{"compound": "La2Ir", "space_group": "P-3m1", "method": "r²SCAN+rVV10", "Fermi-level DOS projected onto La 5d orbitals (per eV per La atom)": 0.81, "Fermi-level DOS projected onto La 4f orbitals (per eV per La atom)": 0.061, "Fermi-level DOS projected onto Ir 5d orbitals (per eV per Ir atom)": 0.10}
{"compound": "MgIn3", "space_group": "P4/mmm", "method": "r2SCAN meta-GGA", "Fermi-level DOS projected onto In 5s orbitals (per eV per In atom)": 0.15, "Fermi-level DOS projected onto In 5p orbitals (per eV per In atom)": 0.35}
{"compound": "Y2Ga", "space_group": "Pnma", "method": "r2SCAN meta-GGA", "Fermi-level DOS projected onto Y 4d orbitals (per eV per Y atom)": 0.78, "Fermi-level DOS projected onto Ga 4s orbitals (per eV per Ga atom)": 0.015, "Fermi-level DOS projected onto Ga 4p orbitals (per eV per Ga atom)": 0.34}
{"compound": "NiTiSnSe3", "space_group": "P2_1/m", "method": "r²SCAN+rVV10", "Fermi-level DOS projected onto Ni 3d orbitals (per eV per Ni atom)": 0.16, "Fermi-level DOS projected onto Ti 3d orbitals (per eV per Ti atom)": 0.38, "Fermi-level DOS projected onto Sn 5s orbitals (per eV per Sn atom)": 0.007, "Fermi-level DOS projected onto Sn 5p orbitals (per eV per Sn atom)": 0.023, "Fermi-level DOS projected onto Se 4p orbitals (per eV per Se atom)": 0.053}
{"compound": "MgGa4", "space_group": "I4/mmm", "method": "r2SCAN meta-GGA", "Fermi-level DOS projected onto Ga 4s orbitals (per eV per Ga atom)": 0.098, "Fermi-level DOS projected onto Ga 4p orbitals (per eV per Ga atom)": 0.23}
{"compound": "EuYIn2", "space_group": "P4/mmm", "method": "r2SCAN meta-GGA", "Fermi-level DOS projected onto Eu 5d orbitals (per eV per Eu atom)": 0.64, "Fermi-level DOS projected onto Eu 4f orbitals (per eV per Eu atom)": 0.41, "Fermi-level DOS projected onto Y 4d orbitals (per eV per Y atom)": 0.98, "Fermi-level DOS projected onto In 5s orbitals (per eV per In atom)": 0.040, "Fermi-level DOS projected onto In 5p orbitals (per eV per In atom)": 0.34}
{"compound": "Bi6SnO12", "space_group": "R-3", "method": "r2SCAN meta-GGA", "Fermi-level DOS projected onto Bi 6s orbitals (per eV per Bi atom)": 0.28, "Fermi-level DOS projected onto Bi 6p orbitals (per eV per Bi atom)": 0.082, "Fermi-level DOS projected onto Sn 5s orbitals (per eV per Sn atom)": 0.002, "Fermi-level DOS projected onto Sn 5p orbitals (per eV per Sn atom)": 0.021, "Fermi-level DOS projected onto O 2p orbitals (per eV per O atom)": 0.50}
{"compound": "Cr3P", "space_group": "Pm-3n", "method": "r2SCAN meta-GGA", "Fermi-level DOS projected onto Cr 3d orbitals (per eV per Cr atom)": 0.79, "Fermi-level DOS projected onto P 3p orbitals (per eV per P atom)": 0.083}
{"compound": "ZrNb14W", "space_group": "Cmmm", "method": "r2SCAN meta-GGA", "Fermi-level DOS projected onto Zr 4d orbitals (per eV per Zr atom)": 1.37, "Fermi-level DOS projected onto Nb 4d orbitals (per eV per Nb atom)": 1.18, "Fermi-level DOS projected onto W 5d orbitals (per eV per W atom)": 0.71}
{"compound": "MnP-type CoP", "method": "r2SCAN meta-GGA", "Fermi-level DOS projected onto Co 3d orbitals (per eV per Co atom)": 0.40, "Fermi-level DOS projected onto P 3p orbitals (per eV per P atom)": 0.16}
{"compound": "Ba6Sr3Pt", "space_group": "Cmcm", "method": "r2SCAN meta-GGA", "Fermi-level DOS projected onto Ba 5d orbitals (per eV per Ba atom)": 0.76, "Fermi-level DOS projected onto Sr 4d orbitals (per eV per Sr atom)": 0.66, "Fermi-level DOS projected onto Pt 5d orbitals (per eV per Pt atom)": 0.043}
{"compound": "BaIrSn", "space_group": "C2/m", "method": "r2SCAN meta-GGA", "Fermi-level DOS projected onto Ba 5d orbitals (per eV per Ba atom)": 0.21, "Fermi-level DOS projected onto Ir 5d orbitals (per eV per Ir atom)": 0.59, "Fermi-level DOS projected onto Sn 5s orbitals (per eV per Sn atom)": 0.014, "Fermi-level DOS projected onto Sn 5p orbitals (per eV per Sn atom)": 0.33}